DFT results

Bi2In4S9 [P21/m] | r²SCAN+rVV10 | elastic modulus c44 29.0 GPa | elastic modulus c55 16.3 GPa | elastic modulus c66 20.7 GPa | elastic modulus c15 -1.4 GPa | elastic modulus c25 4.7 GPa | elastic modulus c35 -2.3 GPa
ScMg2Ga6 [P6/mmm] | r2SCAN | elastic modulus c11 106 GPa | elastic modulus c12 60.6 GPa | elastic modulus c13 56.6 GPa | elastic modulus c33 78.9 GPa | elastic modulus c44 32.5 GPa
Ca3Zn2Ga3 [Cmcm] | r2SCAN | elastic modulus c11 101 GPa | elastic modulus c12 33.5 GPa | elastic modulus c13 27.4 GPa | elastic modulus c22 82.9 GPa | elastic modulus c23 31.9 GPa | elastic modulus c33 88.3 GPa
Ni2AuGa [P4/mmm] | r2SCAN | elastic modulus c11 265 GPa | elastic modulus c12 126 GPa | elastic modulus c13 161 GPa | elastic modulus c33 242 GPa | elastic modulus c44 106 GPa | elastic modulus c66 72.7 GPa
Li3SbO3 [I-43m] | r2SCAN | elastic modulus c11 117 GPa | elastic modulus c12 29.7 GPa | elastic modulus c44 55.9 GPa
Al2AsP [P-4m2] | r2SCAN | elastic modulus c11 157 GPa | elastic modulus c12 31.3 GPa | elastic modulus c13 60.9 GPa | elastic modulus c33 127 GPa | elastic modulus c44 62.3 GPa | elastic modulus c66 32.9 GPa
C18H16Cl2N2O10 [P-1] | r²SCAN+rVV10 | elastic modulus c11 18.5 GPa | elastic modulus c12 7.2 GPa | elastic modulus c13 7.2 GPa | elastic modulus c22 23.3 GPa | elastic modulus c23 10.3 GPa | elastic modulus c33 39.0 GPa
SrCaPt2Ga4 [Amm2] | r2SCAN | elastic modulus c11 94.4 GPa | elastic modulus c12 76.2 GPa | elastic modulus c13 30.1 GPa | elastic modulus c22 148 GPa | elastic modulus c23 44.1 GPa | elastic modulus c33 80.4 GPa
Y2CoNiZn [Imm2] | r2SCAN | elastic modulus c44 25.2 GPa | elastic modulus c55 45.0 GPa | elastic modulus c66 38.5 GPa
La4AgO7 [C2/m] | r2SCAN | elastic modulus c46 -21.7 GPa
C18H8B2N4S4 [P-1] | r²SCAN+rVV10 | elastic modulus c24 -14.4 GPa | elastic modulus c25 -2.9 GPa | elastic modulus c26 2.2 GPa | elastic modulus c34 -1.9 GPa | elastic modulus c35 1.0 GPa | elastic modulus c36 1.1 GPa
V4CrMn5 [P4/mmm] | r2SCAN | elastic modulus c11 185 GPa | elastic modulus c12 47.9 GPa | elastic modulus c13 43.2 GPa | elastic modulus c33 189 GPa | elastic modulus c44 84.2 GPa | elastic modulus c66 81.1 GPa
Y3VB7 [Cmcm] | r2SCAN | elastic modulus c11 335 GPa | elastic modulus c12 82.2 GPa | elastic modulus c13 72.1 GPa | elastic modulus c22 314 GPa | elastic modulus c23 83.3 GPa | elastic modulus c33 375 GPa
In2Al [C2/c] | r2SCAN | elastic modulus c44 7.8 GPa | elastic modulus c55 10.9 GPa | elastic modulus c66 9.5 GPa | elastic modulus c15 0.1 GPa | elastic modulus c25 1.1 GPa | elastic modulus c35 -3.5 GPa
RbTaSBr4 [C2] | r²SCAN+rVV10 | elastic modulus c44 14.6 GPa | elastic modulus c55 8.0 GPa | elastic modulus c66 13.3 GPa | elastic modulus c15 0.5 GPa | elastic modulus c25 2.0 GPa | elastic modulus c35 -4.4 GPa
C6H9NO6 [Cc] | r²SCAN+rVV10 | elastic modulus c44 8.6 GPa | elastic modulus c55 8.8 GPa | elastic modulus c66 17.5 GPa | elastic modulus c15 0.7 GPa | elastic modulus c25 3.3 GPa | elastic modulus c35 -0.6 GPa